DFT results

We ran r²SCAN+rVV10 on the TiC(100)/monolayer MoSSe (S side down) junction and found that its unrelaxed work of separation is 0.482 J/m², its spacing is 3.005 Å, its work function of the contact is 4.668 eV and its change of vacuum level on adding the sheet is -0.623 eV.
We ran r²SCAN+rVV10 on the Ru(0001)/monolayer ZrSe3 junction (remark: the sheet didn't stay whole) and found that its unrelaxed work of separation is 2.19 J/m², its spacing is 2.25 Å, its work function of the contact is 5.11 eV and its change of vacuum level on adding the sheet is -0.221 eV.
We ran r²SCAN+rVV10 on the Cd(0001)/monolayer InSe junction and found that its unrelaxed work of separation is 0.379 J/m², its spacing is 3.263 Å, its work function of the contact is 3.891 eV and its change of vacuum level on adding the sheet is 0.269 eV.
When the Ca2N/monolayer GeSe junction is calculated with r²SCAN+rVV10 (remark: the sheet didn't stay whole), the unrelaxed work of separation is 2.41 J/m², the spacing is 2.52 Å, the work function of the contact is 3.61 eV and the change of vacuum level on adding the sheet is 0.480 eV.
When the NbSe2/monolayer BiOI junction is calculated with r²SCAN+rVV10, the unrelaxed work of separation is 0.241 J/m², the spacing is 3.555 Å, the work function of the contact is 5.778 eV and the change of vacuum level on adding the sheet is -0.141 eV.
We ran r²SCAN+rVV10 on the HfN(100)/monolayer phosphorene junction and found that its unrelaxed work of separation is 1.75 J/m², its spacing is 2.84 Å, its work function of the contact is 2.28 eV and its change of vacuum level on adding the sheet is 1.99 eV.
When monolayer MoSi2N4 on ZrTe2 is calculated with r²SCAN+rVV10, the unrelaxed work of separation is 0.273 J/m², the spacing is 3.52 Å, the work function of the contact is 5.00 eV and the change of vacuum level on adding the sheet is -0.151 eV.
When the Tl(0001)/monolayer BiOI junction is calculated with r²SCAN+rVV10, the unrelaxed work of separation is 0.359 J/m², the spacing is 3.36 Å, the work function of the contact is 3.59 eV and the change of vacuum level on adding the sheet is 0.605 eV.
When the NbS2/monolayer MoSSe (S side down) junction is calculated with r²SCAN+rVV10, the unrelaxed work of separation is 0.324 J/m², the spacing is 3.191 Å, the work function of the contact is 6.299 eV and the change of vacuum level on adding the sheet is -1.095 eV.
When the Al(111)/monolayer SnSe2 junction is calculated with r²SCAN+rVV10 (remark: the sheet didn't stay whole), the unrelaxed work of separation is 4.010 J/m², the spacing is 2.001 Å, the work function of the contact is 4.134 eV and the change of vacuum level on adding the sheet is 1.490 eV.
We ran r²SCAN+rVV10 on the Pt(110)/monolayer MoSSe (S side down) junction and found that its unrelaxed work of separation is 1.67 J/m², its spacing is 2.16 Å, its work function of the contact is 5.41 eV and its change of vacuum level on adding the sheet is -1.01 eV.
We ran r²SCAN+rVV10 on the Sn(101)/monolayer GaS junction and found that its unrelaxed work of separation is 0.279 J/m², its spacing is 3.377 Å, its work function of the contact is 4.117 eV and its change of vacuum level on adding the sheet is -0.007 eV.
When the TaN(110)/monolayer α-In2Se3 (octahedral In down) junction is calculated with r²SCAN+rVV10 (remark: the sheet didn't stay whole), the unrelaxed work of separation is 4.137 J/m², the spacing is 2.336 Å, the work function of the contact is 4.319 eV and the change of vacuum level on adding the sheet is -0.136 eV.
We ran r²SCAN+rVV10 on the TaN(110)/monolayer phosphorene junction (remark: the sheet didn't stay whole) and found that its unrelaxed work of separation is 2.602 J/m², its spacing is 2.413 Å, its work function of the contact is 4.354 eV and its change of vacuum level on adding the sheet is 0.203 eV.
When monolayer WSe2 on TaSe2 is calculated with r²SCAN+rVV10, the unrelaxed work of separation is 0.306 J/m², the spacing is 3.44 Å, the work function of the contact is 5.62 eV and the change of vacuum level on adding the sheet is -0.316 eV.
When the Ni(100)/monolayer WSSe (S side down) junction is calculated with r²SCAN+rVV10, the unrelaxed work of separation is 1.521 J/m², the spacing is 2.013 Å, the work function of the contact is 5.050 eV and the change of vacuum level on adding the sheet is -1.056 eV.